DFT results

formula & symmetry & functional & result \\
\hline
Nb-Ru-Co-Al compound NbRu5CoAl5 & I-4m2 & DFT-PBEsol & unit cell volume 319.3 Å³; number of formula units Z 2; volume per atom 13.31 Å³ \\
TiCo & Pm-3m & EAM (force field) & conventional cell volume 28.36 Å³; number of atoms in the cell 2; volume per atom 14.18 Å³ \\
In4AlP5 & Imm2 & DFT-PBEsol & volume of the unit cell (20 atoms) 492.8 Å³; volume per atom 24.64 Å³ \\
B2Mo5Si & I4/mcm & DFT-PBEsol & unit-cell volume 396.4 Å³; number of atoms in the cell 32 \\
LuAgOTe & P4/nmm & DFT-r2SCAN & unit-cell volume 157.9 Å³; number of formula units Z 2 \\
BeF7N & Cmc21 & optB86b-vdW & unit cell volume (36 atoms) 445.3 Å³ \\
laitakarite (Bi4Se3) & - & r2SCAN+rVV10 & unit cell volume (hexagonal axes) 643.9 Å³; number of formula units Z 3 \\
ordered Zn0.8Hg0.2Te & Imm2 & DFT-PBE & cell volume 616.8 Å³; number of atoms in the cell 20; volume per atom 30.84 Å³ \\
beta-quartz GeO2 & - & SevenNet-l3i5 (machine-learned potential) & unit cell volume 151.0 Å³; number of formula units Z 3 \\
magnesium zinc selenide (MgZnSe2) & Fdd2 & PET-MAD-S 1.6 (machine-learned potential) & cell volume V 783.3 Å³; number of formula units Z 8; volume per atom 24.48 Å³ \\
ordered In0.5Ga2.5PBi2 & P3m1 & DFT-PBEsol & volume of the unit cell 340.4 Å³; number of atoms in the cell 12 \\
In3Al2B3P8 & P222 & DFT-PBEsol & volume of the unit cell 292.6 Å³; number of atoms in the cell 16 \\
Ni-Pd compound Ni3Pd & I4/mmm & EAM (force field) & unit cell volume 192.3 Å³; number of atoms in the cell 16 \\
ordered NbGe0.25Sn0.75 & P-43m & DFT-HSE06 & volume of the conventional unit cell (8 atoms) 233.7 Å³ \\
SnSiO4 & P-421m & PET-MAD-S 1.6 (machine-learned potential) & cell volume 117.9 Å³; number of formula units Z 2 \\
gallium aluminum phosphide (Ga4AlP5) & Imm2 & PET-OMat-S (machine-learned potential) & conventional cell volume 417.4 Å³; number of formula units Z 2 \\